Task: estimate the r²SCAN result for Ba$_2$B$_4$Se$_{13}$ (#14).
Answer: electron mass (at 16° from [101]) 1.0 m_e, electron mass (at 17° from [10−1]) 1.5 m_e and electron mass (along b) 1.9 m_e

Q: What does r2SCAN+rVV10 give for C$_{12}$H$_{12}$CdCl$_2$N$_4$ (#2)?
A: The electron mass (at 11° from the normal to the ab plane) is 1.6 m_e, the electron mass (at 2° from a) is 3.7 m_e and the electron mass (normal to the ac plane) is 23 m_e.

Q: What does r²SCAN give for Li$_2$Sc$_2$ZrSe$_6$ (#12)?
A: The electron mass (at 4° from a) is 0.47 m_e, the electron mass (along b) is 0.54 m_e and the electron mass (at 4° from the normal to the ab plane) is 0.94 m_e.

Task: estimate the r2SCAN+U result for Mn$_9$Fe$_4$O$_{24}$ (#8).
Answer: electron mass (along c) 1.9 m_e, electron mass (along b) 2.1 m_e and electron mass (normal to the bc plane) 43 m_e

Q: What does r2SCAN+rVV10 give for C13H16O2 (P21)?
A: The electron mass (at 9° from [10−1]) is 6.9 m_e and the electron mass (at 7° from [101]) is 10 m_e.

Task: estimate the r²SCAN result for Rb$_3$La$_3$NpO$_8$ (#166).
Answer: electron mass (in the ab plane) 3.0 m_e and electron mass (along c) 9.8 m_e

Task: estimate the r²SCAN result for CdSb$_2$O$_6$ (#162).
Answer: electron mass (in the ab plane) 0.26 m_e and electron mass (along c) 0.31 m_e

Task: estimate the r²SCAN result for Li$_4$Sn$_3$Se$_8$ (#166).
Answer: electron mass (in the ab plane) 0.46 m_e and electron mass (along c) 0.50 m_e